DFT results

At the DFT (PBEsol) level, LaAl$_2$ (#65) shows a volume of the unit cell (12 atoms) of 271.8 Å³.
At the BLYP level, zinc-blende CdTe shows a unit cell volume of 309.3 Å³, a number of atoms in the cell of 8 and a volume per atom of 38.66 Å³.
At the DFT-LDA level, Ta$_2$NbN$_3$ (#190) shows a unit cell volume (Z = 2) of 133.0 Å³.
According to SCAN, NaMgF$_3$ (#62) has a cell volume of 217.8 Å³, a number of formula units Z of 4 and a volume per atom of 10.89 Å³.
At the PET-OMat-S (machine-learned potential) level, CaPr$_2$S$_3$ (#164) shows a unit cell volume of 144.9 Å³, a number of atoms in the cell of 6 and a volume per atom of 24.15 Å³.
According to HSE06 hybrid DFT, Mg$_2$CdZnTe$_4$ (#8) has a cell volume V (16 atoms) of 527.1 Å³ and a volume per atom of 32.95 Å³.
According to AM05, NbAu$_3$ (#129) has a cell volume of 137.9 Å³, a number of atoms in the cell of 8 and a volume per atom of 17.24 Å³.
At the HSE06 hybrid DFT level, YLuBi$_2$ (#123) shows a cell volume (Z = 1) of 122.7 Å³ and a volume per atom of 30.68 Å³.
According to PET-OMat-S (machine-learned potential), PbSi$_2$ (#12) has a unit cell volume (Z = 4) of 316.4 Å³ and a volume per atom of 26.37 Å³.
According to r2SCAN meta-GGA, La$_2$ScMg (#44) has a conventional cell volume (Z = 2) of 246.7 Å³.
At the r2SCAN meta-GGA level, Cs2Pt3Se4 (Fmmm) shows a cell volume of 1078 Å³ and a number of atoms in the cell of 36.
At the DFT (PBEsol) level, FeCoPt$_2$ (#65) shows a volume of the unit cell of 422.8 Å³ and a number of atoms in the cell of 32.
According to r2SCAN+U, LiCuMgCrO$_4$ (#10) has a unit cell volume of 71.44 Å³ and a number of formula units Z of 1.
According to DFT-LDA, KNaPb$_7$ (#156) has a unit-cell volume (Z = 1) of 292.6 Å³.
According to MS2, ScNbO$_4$ (#115) has a unit-cell volume (6 atoms) of 63.99 Å³ and a volume per atom of 10.67 Å³.
At the HSE12 level, FrKBrCl (P2/m) shows a unit cell volume (8 atoms) of 331.5 Å³.
At the HSE06 hybrid DFT level, NaYIn2I6 (R3) shows a cell volume (hexagonal axes) of 1321 Å³ and a number of formula units Z of 3.
At the SevenNet-l3i5 (machine-learned potential) level, CuInGeS4 (I-4) shows a unit cell volume of 322.6 Å³, a number of formula units Z of 2 and a volume per atom of 23.04 Å³.
According to DFT-LDA, B1 ScN has a unit cell volume (Z = 4) of 87.27 Å³ and a volume per atom of 10.91 Å³.
According to MACE-MPA-0 (machine-learned potential), W$_4$MoN$_5$ (#187) has a unit cell volume of 98.62 Å³ and a number of formula units Z of 1.
At the r2SCAN meta-GGA level, Li$_2$Mo$_3$Se$_4$ (#2) shows a unit cell volume (Z = 2) of 338.0 Å³.
According to r2SCAN meta-GGA, Fr$_2$Au$_6$SeS$_3$ (#8) has a unit cell volume (24 atoms) of 750.7 Å³ and a volume per atom of 31.28 Å³.
At the HSE03 level, AuCu$_2$AsTe$_4$ (#121) shows a cell volume V (16 atoms) of 446.2 Å³.
At the HSE06 hybrid DFT level, HgMg$_7$S$_6$Se$_2$ (#156) shows a conventional cell volume of 382.9 Å³ and a number of atoms in the cell of 16.
According to BLYP, Ca$_3$ZrSi$_2$O$_9$ (#14) has a cell volume of 823.8 Å³ and a number of atoms in the cell of 60.
At the HSE06 hybrid DFT level, La$_8$Sc$_7$GaO$_{24}$ (#2) shows a cell volume of 522.8 Å³, a number of formula units Z of 1 and a volume per atom of 13.07 Å³.
According to LDA+SOC, ScTe (#225) has a volume of the unit cell (8 atoms) of 189.6 Å³ and a volume per atom of 23.69 Å³.
At the DFT (PBEsol) level, Ta$_2$Nb$_3$As$_5$ (#12) shows a cell volume V of 366.7 Å³, a number of formula units Z of 2 and a volume per atom of 18.34 Å³.
According to r2SCAN meta-GGA, LaAl3 (P-62m) has a cell volume V of 460.6 Å³, a number of formula units Z of 5 and a volume per atom of 23.03 Å³.
At the r2SCAN meta-GGA level, KSm$_2$CuSe$_4$ (#63) shows a cell volume V of 855.4 Å³ and a number of formula units Z of 4.
According to PET-OMat-S+D3(BJ) (machine-learned potential), orthorhombic MgSiN2 (Pna21) has a unit cell volume (Z = 4) of 169.2 Å³ and a volume per atom of 10.58 Å³.
According to HSE06 hybrid DFT, K$_2$HgTe (#225) has a unit cell volume of 588.1 Å³ and a number of formula units Z of 4.